Crystal & Space group & Case & Theory & Remark & Result \\
\hline
yttrium silver scandium telluride Y₂Ag₃ScTe₆ & C2/m, no. 12 & - & r2SCAN+rVV10 & - & first-order pressure coefficient of the electronic gap -24.8 meV/GPa; theoretical dE_g/d ln V 1.25 eV; theoretical derivative of the smallest direct gap with respect to ln V 0.78 eV; bulk modulus under hydrostatic loading 50.2 GPa \\
lanthanum silver oxide La₃AgO₆ & P2/m, no. 10 & La_Ag, assuming phase equilibrium with the bulk decomposition products & r2SCAN with HSE06 band edges & - & defect formation energy at the valence band maximum (q = +3) -1.15 eV; defect formation energy at the valence band maximum (q = +2) -0.58 eV; defect formation energy at the valence band maximum (q = 0) 1.07 eV; defect formation energy at the valence band maximum (q = -1) 3.68 eV \\
C17H10FN3O2 & P-1 & - & r2SCAN + spin-orbit coupling & - & r²SCAN energy gap with spin-orbit interaction 2.44 eV \\
Ti-Ru-Cu compound Ti₄RuCu₃ & Pmm2, no. 25 & - & DFT (PBEsol) & - & V/N 14.0 Å3/atom \\
CmP₃O₉ & C222₁, no. 20 & - & DFT (r2SCAN) & - & Cm 6d orbital occupancy per atom 1.1; occupied Cm 6d band center relative to the VBM -4.14 eV; Cm 5f orbital occupancy per atom 7.1; occupied Cm 5f band center relative to the VBM -0.43 eV; P 3p electron count per atom (filled states) 1.1; P 3p-band center vs. VBM (occupied states) -6.34 eV \\
CoSO4 & Cmcm & - & r2SCAN+U & - & electric field gradient (EFG) Vzz at cobalt nuclei -8.91 ×10²¹ V/m²; (Vxx − Vyy)/Vzz at the Co site 0.23; size of the Co NMR quadrupolar coupling CQ 90.5 MHz; highest Co NQR frequency 19.3 MHz; electric field gradient (EFG) Vzz at sulfur nuclei 0.82 ×10²¹ V/m²; (Vxx − Vyy)/Vzz at the S site 0.37 \\
lanthanum platinum arsenide LaPtAs & I4₁md, no. 109 & - & DFT (r2SCAN) & - & absorptive part of the interband relative permittivity at 3 eV 13; absorptive part of the interband relative permittivity at 5 eV 9.0 \\
cubic ZrC(100) covered by monoclinic MoTe₂(001) & - & - & r2SCAN+rVV10 & - & ideal work of separation 0.529 J/m^2; shortest nearest-neighbour distance across the interface 3.10 Å; work function of MoTe₂ minus that of ZrC 0.622 eV \\
La2TeS2 & P-3m1 & electrons & r2SCAN + spin-orbit coupling & - & maximum S²σ/τ at 300 K 6.4 ×10¹⁰ W/(m K² s); maximum S²σ/τ at 600 K 16 ×10¹⁰ W/(m K² s); maximum S²σ/τ at 900 K 25 ×10¹⁰ W/(m K² s) \\
BaSbO₃ & R-3, no. 148 & - & DFT (r2SCAN) & - & size of the O NMR quadrupolar coupling CQ 6.18 MHz; highest O NQR frequency 1.85 MHz \\
titanium cobalt selenide TiCo₂Se₃ & P2₁/m, no. 11 & two-dimensional (2D) nanosheet, 2L & hybrid DFT (HSE06) & doubtful & theoretical band gap 0.43 eV \\
ordered Ba₀.₅Sr₀.₅ZrO₃ & Amm2, no. 38 & - & DFT (PBEsol) & doubtful & reciprocal of the direction-averaged inverse hole effective mass 1.310 mₑ \\